First-principles data

Formula  Symmetry  System  Theory  Volume [Å³/atom]
S1 Se1 Sn1  P-3m1, no. 164  (0001) biaxial strain, ε = -2.4%  PET-OMat-S+D3(BJ) (machine-learned potential)  23.7
Al1 In2 P1 Sb2  I-4m2, no. 119  -  DFT (r2SCAN)  30.0